Computed values

C3H6O2 in P21/c
functional: r2SCAN+rVV10
volume of the conventional unit cell: 360.8 Å³
number of formula units Z: 4

monoclinic Cr2Cu2Ca2TeS5 in Pm
functional: HSEsol
conventional cell volume: 226.0 Å³
number of atoms in the cell: 12

monoclinic ZrRb2F4Cl2 in C2/m
functional: HSE06
volume of the conventional unit cell: 427.6 Å³
number of formula units Z: 2

CdGeAs2 in Fdd2
functional: PBEsol
volume of the conventional unit cell (32 atoms): 802.0 Å³
volume per atom: 25.06 Å³

rhombohedral TiMgF6 in R-3
functional: r2SCAN+U
unit cell volume (hexagonal axes): 318.0 Å³
number of atoms in the cell: 24

orthorhombic Ti10Si3B17 in Cmcm
functional: PBEsol
unit cell volume: 1099 Å³
number of atoms in the cell: 120
volume per atom: 9.160 Å³

tetragonal Ga3NiGdGe in I4/mmm
functional: r2SCAN
unit cell volume (24 atoms): 413.8 Å³

hexagonal Mn2B3 in P63/mmc
functional: PET-OMat-S (machine-learned potential)
unit cell volume (10 atoms): 80.07 Å³